Simulation summary

* Na (110) grown on V2O5 (001): r2SCAN+rVV10 shortest distance across the interface 2.28 angstrom, dipole potential step across the interface -4.35 eV
* CoSi (110) grown on cubic CdSe (110): r2SCAN+rVV10 shortest distance across the interface 2.27 angstrom, dipole potential step across the interface 0.61 eV
* Mg2NF (001) grown on InGaAs2 (001) [zincblende (100)]: r2SCAN+rVV10 shortest distance across the interface 1.99 angstrom
* P63/mmc Ru(0001) on P-3m1 La2O2Se(0001): r2SCAN+rVV10 shortest distance across the interface 2.19 angstrom, dipole potential step across the interface 2.14 eV
* P63/mmc PtSn(10-10) on R-3m MgAl2Se4(0001): r2SCAN+rVV10 shortest distance across the interface 3.34 angstrom, dipole potential step across the interface 0.44 eV
* SrSnO3 (010) grown on Si3Ge (110) [diamond structure (100)]: r2SCAN+rVV10 shortest distance across the interface 1.73 angstrom, dipole potential step across the interface -0.94 eV
* NbAu2 (11-20) grown on tetragonal PbTiO3 (100): r2SCAN+rVV10 shortest distance across the interface 2.00 angstrom, dipole potential step across the interface 1.47 eV
* hexagonal C (0001) grown on CsN3 (100): r2SCAN+rVV10 shortest distance across the interface 3.04 angstrom, dipole potential step across the interface -0.233 eV
* Cu2GeTe3 (101) grown on Bi2Te2S (0001): r2SCAN+rVV10 shortest distance across the interface 2.65 angstrom
* NbSe3 (10-1) grown on RbYS2 (0001): r2SCAN+rVV10 shortest distance across the interface 3.29 angstrom, dipole potential step across the interface 2.83 eV
* Pm-3m CuAu3(100) on P63mc BeO(10-10): r2SCAN+rVV10 shortest distance across the interface 2.13 angstrom, dipole potential step across the interface 0.612 eV
* TbMg (111) grown on cubic HfO2 (111), fit 2: r2SCAN+rVV10 shortest distance across the interface 2.18 angstrom, dipole potential step across the interface -0.467 eV
* Pd3S (001) grown on AlSb (110): r2SCAN+rVV10 shortest distance across the interface 2.45 angstrom
* Cu (111) grown on NaO (10-10), fit 2: r2SCAN+rVV10 shortest distance across the interface 2.22 angstrom, dipole potential step across the interface 3.00 eV
* Im-3m Mo(110) on I4mm BaSrTi2O6(100) [perovskite (110)]: r2SCAN+rVV10 shortest distance across the interface 2.06 angstrom, dipole potential step across the interface 0.751 eV
* F-43m SiC(100) on Pbam PbZrO3(001): r2SCAN+rVV10 shortest distance across the interface 1.70 angstrom